Simulation summary

GeO₈WY₂ (I4̄, #82) by r²SCAN -> NLO coefficient d_powder 2.31 pm/V, maximum second-order NLO coefficient d for co-polarized fundamental and SH waves 3.15 pm/V, Miller's rule coefficient Δ 0.071 pm/V
Mg₃O₄Zn (P4̄3m, #215) by r²SCAN -> NLO coefficient d_powder 1.45 pm/V, maximum second-order NLO coefficient d for co-polarized fundamental and SH waves 1.98 pm/V, index of refraction 1.767, Miller's rule coefficient Δ 0.152 pm/V
AsBiOSr₄ (I4mm, #107) by r²SCAN -> NLO coefficient d_powder 7.29 pm/V, maximum second-order NLO coefficient d for co-polarized fundamental and SH waves 10.5 pm/V, Miller's rule coefficient Δ 0.028 pm/V
AsBaCaMgSb (Cmc2₁, #36) by r²SCAN -> NLO coefficient d_powder 13.2 pm/V, maximum second-order NLO coefficient d for co-polarized fundamental and SH waves 21.8 pm/V, Miller's rule coefficient Δ 0.031 pm/V
TiTa(PO4)3 (R3c) by r²SCAN -> NLO coefficient d_powder 0.81 pm/V, maximum second-order NLO coefficient d for co-polarized fundamental and SH waves 1.19 pm/V, Miller's rule coefficient Δ 0.064 pm/V
CaPdSeO6 (P312) by r²SCAN -> NLO coefficient d_powder 12.7 pm/V, maximum second-order NLO coefficient d for co-polarized fundamental and SH waves 18.4 pm/V, Miller's rule coefficient Δ 0.209 pm/V
Ag₂GaScSe₄ (I4̄, #82) by r²SCAN -> NLO coefficient d_powder 42.3 pm/V, maximum second-order NLO coefficient d for co-polarized fundamental and SH waves 57.8 pm/V, Miller's rule coefficient Δ 0.201 pm/V
GaN₄PZn₂ (I4̄, #82) by r²SCAN -> NLO coefficient d_powder 4.13 pm/V, maximum second-order NLO coefficient d for co-polarized fundamental and SH waves 5.64 pm/V, Miller's rule coefficient Δ 0.059 pm/V